[optB86b-vdW] Pt6MgAl (space group Fm-3m): unit cell volume = 480.7 Å³, number of formula units Z = 4
[HSE06] TaRhCuPt3 (space group R3m): unit cell volume (hexagonal axes) = 273.4 Å³, number of formula units Z = 3
[r2SCAN] RhPt9Ga2 (space group P4/mmm): unit cell volume (12 atoms) = 179.5 Å³, volume per atom = 14.96 Å³
[r2SCAN] Sr2Rh2P (space group C2/c): unit cell volume (Z = 4) = 440.4 Å³
[PBEsol] ZnTaPt2 (space group Pmm2): unit cell volume = 61.05 Å³, number of formula units Z = 1
[PBEsol] Sr3CaSiGeO8 (space group C2): unit cell volume = 416.3 Å³, number of formula units Z = 2
[r2SCAN+rVV10] ScInHfS5 (space group P-1): unit cell volume = 1475 Å³, number of formula units Z = 8
[MACE-MPA-0 (machine-learned potential)] Pb3Sn2Se2Te3 (space group R3m): unit cell volume (hexagonal axes) = 969.3 Å³, number of atoms in the cell = 30
[BEEF-vdW] Ca3Cu2Zn2P4 (space group P-3m1): unit cell volume (Z = 1) = 211.8 Å³
[r2SCAN] ThMn2Be2 (space group I4/mmm): unit cell volume (10 atoms) = 164.8 Å³
[PBEsol] AgRhS2 (space group R-3m): unit cell volume (hexagonal axes) = 225.8 Å³, number of formula units Z = 3
[r2SCAN+U+rVV10] CsNaMn2Br6 (space group C2/c): unit cell volume (40 atoms) = 1360 Å³, volume per atom = 33.99 Å³
[PBEsol] Cd3HgS4 (space group Pmm2): unit cell volume (8 atoms) = 198.8 Å³
[r2SCAN+U] Ge3MoF9 (space group Cc): unit cell volume = 894.9 Å³, number of formula units Z = 4
[PBEsol] AlB2-type WB2 (space group P6/mmm): unit cell volume = 26.10 Å³, number of atoms in the cell = 3
[r2SCAN] ordered Hf0.5Zr1.5MoSi2 (space group Amm2): unit cell volume = 339.8 Å³, number of atoms in the cell = 20
[r2SCAN+rVV10] Sc6SeS5 (space group C2/m): unit cell volume (24 atoms) = 431.3 Å³, volume per atom = 17.97 Å³
[r2SCAN+D3] LaPO4 (space group P21/c): unit cell volume (24 atoms) = 305.3 Å³
[LDA] ScPt2Zn (space group I4/mmm): unit cell volume (Z = 2) = 119.3 Å³, volume per atom = 14.91 Å³
[mBEEF] Ni2CuAl (space group P4/mmm): unit cell volume (Z = 1) = 44.28 Å³
[PBEsol] Zn4Se3S (space group Cm): unit cell volume = 345.7 Å³, number of formula units Z = 2, volume per atom = 21.60 Å³
[PET-MAD-S 1.6 (machine-learned potential)] TaTiC2 (space group P4/mmm): unit cell volume (Z = 1) = 42.71 Å³
[r2SCAN+rVV10] BaMg2PbSn (space group P4/nmm): unit cell volume (Z = 2) = 295.3 Å³
[r2SCAN+rVV10] Ge2As2Se5 (space group P-3m1): unit cell volume (9 atoms) = 203.0 Å³, volume per atom = 22.55 Å³
[r2SCAN+rVV10] W3Te4 (space group R-3): unit cell volume (hexagonal axes, 42 atoms) = 1079 Å³
[r2SCAN+U] NaCrVF6 (space group P-31c): unit cell volume (Z = 2) = 230.8 Å³, volume per atom = 12.82 Å³
[r2SCAN+rVV10] GeTa2Te6 (space group C2/m): unit cell volume = 537.5 Å³, number of atoms in the cell = 18, volume per atom = 29.86 Å³
[r2SCAN+rVV10] Tl16Hg7TaTe16 (space group P1): unit cell volume = 1334 Å³, number of formula units Z = 1, volume per atom = 33.35 Å³
[PBEsol] CoNi (space group Fd-3m): unit cell volume (32 atoms) = 331.5 Å³
[PBEsol] Co2GeSi (space group P21): unit cell volume = 89.86 Å³, number of formula units Z = 2, volume per atom = 11.23 Å³
[r2SCAN] NaTl2Bi (space group Fm-3m): unit cell volume = 485.6 Å³, number of formula units Z = 4
[optB86b-vdW] Pb3SnS2Se2 (space group Pmm2): unit cell volume (8 atoms) = 217.9 Å³, volume per atom = 27.24 Å³